Calculated properties

Cd2 Mg1 (C2/m); GGA-PBEsol; conventional cell volume 246.7 Å³; number of formula units Z 4
B2 Fe3 Pd1 (Fmm2); PET-OMat-S (machine-learned potential); conventional cell volume 238.1 Å³; number of atoms in the cell 24
Lu3FeSb (Pm-3m); LDA; conventional cell volume (Z = 1) 114.8 Å³; volume per atom 22.96 Å³
Co1 Ge1 Ta1 (Pnma); r²SCAN; conventional cell volume (12 atoms) 165.2 Å³
B2 Pa1 Tc3 (P6/mmm); r²SCAN; conventional cell volume (Z = 1) 81.36 Å³
Sr4Ru7P8 (P42/mmc); SCAN; conventional cell volume 711.7 Å³; number of formula units Z 2; volume per atom 18.73 Å³
Al1 Ba1 In1 Si1 (I4/mmm); r²SCAN; conventional cell volume 484.2 Å³; number of formula units Z 4
Al5 Sr3 (P63/mmc); r²SCAN; conventional cell volume (16 atoms) 421.6 Å³
Nb5S2 (I4/mmm); r²SCAN+rVV10; conventional cell volume (Z = 2) 240.0 Å³
O7 Ta2 V1 (Pnma); r²SCAN+U+rVV10; conventional cell volume (40 atoms) 448.0 Å³; volume per atom 11.20 Å³
C16H12O2 (P21); SevenNet-l3i5+D3(BJ) (machine-learned potential); conventional cell volume 587.4 Å³; number of atoms in the cell 60
SrMg5 (P6/mmm); GGA-PBEsol; conventional cell volume 162.5 Å³; number of atoms in the cell 6; volume per atom 27.08 Å³
P3 Sb1 Y4 (Cmmm); r²SCAN+SOC; conventional cell volume 393.5 Å³; number of formula units Z 2
Ag1 Ga4 (P-6m2); SevenNet-l3i5 (machine-learned potential); conventional cell volume 185.8 Å³; number of formula units Z 2
Mo5 Ti3 (Cmmm); MACE-MPA-0 (machine-learned potential); conventional cell volume (16 atoms) 253.0 Å³
F1 La23 O47 Tc1 (Pm); r²SCAN; conventional cell volume 1110 Å³; number of formula units Z 1; volume per atom 15.41 Å³
Pb2 S3 (R-3); vdW-DF-C09; conventional cell volume (hexagonal axes) 805.2 Å³; number of atoms in the cell 30
Ba1 O12 Sc2 Se4 (P-1); r²SCAN+rVV10; conventional cell volume 292.8 Å³; number of atoms in the cell 19
ordered Hg0.25Zn0.75S (Pm); Stillinger-Weber (force field); conventional cell volume 168.8 Å³; number of atoms in the cell 8
Al1 As1 Ga2 In1 P3 (Pm); GFN1-xTB (tight binding); conventional cell volume 184.0 Å³; number of formula units Z 1
Ga3 Ir1 Sr1 (I4mm); LDA; conventional cell volume (Z = 2) 194.0 Å³
Cd4SSe3 (Pmmm); GGA-PBEsol; conventional cell volume 173.0 Å³; number of formula units Z 1
Mg1 P2 Sn1 (R3m); PET-MAD-S 1.6 (machine-learned potential); conventional cell volume (hexagonal axes, Z = 3) 303.5 Å³
rubidium tin bromide (R-3c); r²SCAN; conventional cell volume (hexagonal axes) 1137 Å³; number of atoms in the cell 30
C2 Ga1 Mo4 P1 (P-6m2); r²SCAN; conventional cell volume (Z = 1) 104.7 Å³
CdHg2S2Se (R3m); r²SCAN; conventional cell volume (hexagonal axes) 485.4 Å³; number of atoms in the cell 18
Hf1 S1 Se1 (C2/m); rev-vdW-DF2; conventional cell volume (Z = 4) 285.6 Å³
KLuTi2O6 (R3); r²SCAN+U; conventional cell volume (hexagonal axes, Z = 3) 371.1 Å³; volume per atom 12.37 Å³
Ga3 Rh4 Si1 (I4/mmm); r²SCAN; conventional cell volume (Z = 2) 214.2 Å³
CsBO2 (R-3c); r²SCAN; conventional cell volume (hexagonal axes, Z = 18) 1360 Å³
B1 Ga2 In2 N5 (R3m); PET-OMAD-S (machine-learned potential); conventional cell volume (hexagonal axes, 30 atoms) 357.3 Å³
calcium zirconate (R3c); rigid-ion Morse (force field); conventional cell volume (hexagonal axes, 30 atoms) 398.8 Å³